Simulation summary

Task: estimate the GGA-PBEsol result for Nb2O5 (space group Cmmm).
Answer: unit cell volume 192.0 Å³, number of atoms in the cell 14 and volume per atom 13.72 Å³